{"compound": "triclinic TcBiO5", "space_group": "P-1", "method": "rev-vdW-DF2", "volume of the conventional unit cell (Z = 4) [Å³]": 505.7, "volume per atom [Å³]": 18.06}
{"compound": "monoclinic RuMoV2CN", "space_group": "C2", "method": "r2SCAN", "unit cell volume [Å³]": 132.7, "number of atoms in the cell": 12}
{"compound": "hexagonal PdAcAs", "space_group": "P6_3/mmc", "method": "r2SCAN", "cell volume V [Å³]": 145.2, "number of atoms in the cell": 6}
{"compound": "trigonal SbBP2", "space_group": "P3m1", "method": "rev-vdW-DF2", "unit cell volume [Å³]": 239.9, "number of atoms in the cell": 12}
{"compound": "tetragonal dirubidium chromium tetrachloride", "space_group": "I4/mmm", "method": "r2SCAN", "volume of the unit cell [Å³]": 403.9, "number of atoms in the cell": 14}
{"compound": "tetragonal WTa2V3C6", "space_group": "P4mm", "method": "SevenNet-0 (machine-learned potential)", "volume of the conventional unit cell (12 atoms) [Å³]": 120.7, "volume per atom [Å³]": 10.05}
{"compound": "monoclinic Ca4O4Br3Cl", "space_group": "Cm", "method": "rVV10", "unit cell volume (24 atoms) [Å³]": 511.0}
{"compound": "tetragonal GaB2As2Sb", "space_group": "I-4m2", "method": "PET-OMAD-S (machine-learned potential)", "unit cell volume (Z = 2) [Å³]": 214.0}
{"compound": "orthorhombic TiZr3Ba4O12", "space_group": "Amm2", "method": "HSE06", "conventional cell volume [Å³]": 574.8, "number of formula units Z": 2}
{"compound": "cubic KCs3F4", "space_group": "Pm-3m", "method": "PBEsol", "cell volume [Å³]": 199.7, "number of formula units Z": 1}
{"compound": "SmFe2Ge2", "space_group": "I4/mmm", "method": "r2SCAN", "unit cell volume (Z = 2) [Å³]": 171.7, "volume per atom [Å³]": 17.17}
{"compound": "hexagonal rubidium(I) oxide", "space_group": "P6_3/mmc", "method": "r2SCAN", "unit cell volume (6 atoms) [Å³]": 142.6}
{"compound": "tetragonal In3Al3Fe4Mn2", "space_group": "I4/mmm", "method": "MACE-MPA-0 (machine-learned potential)", "remark": "doubtful: it relaxed to a cell whose proportions differ from the given one's by over 8%", "unit-cell volume [Å³]": 353.2, "number of formula units Z": 2, "volume per atom [Å³]": 14.72}
{"compound": "orthorhombic GaAlPdRu", "space_group": "Pmmm", "method": "TPSS", "unit cell volume [Å³]": 55.10, "number of formula units Z": 1, "volume per atom [Å³]": 13.78}
{"compound": "monoclinic RhTa5", "space_group": "C2/m", "method": "HSE06", "unit cell volume (Z = 2) [Å³]": 206.1}
{"compound": "hexagonal WTaC2", "space_group": "P6_3/mmc", "method": "r2SCAN", "volume of the conventional unit cell (8 atoms) [Å³]": 87.92}
{"compound": "K2NaGaP2", "space_group": "Ibam", "method": "rev-vdW-DF2", "unit-cell volume (Z = 4) [Å³]": 605.0}
{"compound": "D022 Ni3Mo", "space_group": "I4/mmm", "method": "PBEsol", "volume of the conventional unit cell [Å³]": 91.55, "number of formula units Z": 2}
{"compound": "tetragonal IrLaAs", "space_group": "I4_1md", "method": "r2SCAN", "conventional cell volume [Å³]": 265.9, "number of formula units Z": 4, "volume per atom [Å³]": 22.16}
{"compound": "tetragonal Ga4Ti2Sc", "space_group": "I4/mmm", "method": "PBE", "unit-cell volume [Å³]": 239.4, "number of atoms in the cell": 14}
{"compound": "tetragonal ZnIrRh2", "space_group": "P4/mmm", "method": "r2SCAN", "unit cell volume (Z = 1) [Å³]": 54.92, "volume per atom [Å³]": 13.73}
{"compound": "HfV5O14", "space_group": "Pca21", "method": "r²SCAN+U", "unit cell volume [Å³]": 1300, "number of formula units Z": 4}
{"compound": "triclinic CdZn3Ca2Se4Te2", "space_group": "P1", "method": "PBEsol", "volume of the unit cell [Å³]": 311.4, "number of formula units Z": 1}
{"compound": "monoclinic Hg2Cd3S2Te3", "space_group": "Cm", "method": "PET-OMat-S (machine-learned potential)", "volume of the conventional unit cell [Å³]": 644.2, "number of atoms in the cell": 20}